Compound & Symmetry & Theory & Remark & Result \\
\hline
cubic Sr2NiWO6 & Fm-3m & PBEsol & other calculations of this phase find no net moment & magnetic moment per formula unit 2.0 μB \\
O$_{32}$Sn$_3$Ti$_{12}$Zr & C2 & r²SCANh & - & total magnetic moment per formula unit 0.00 μB \\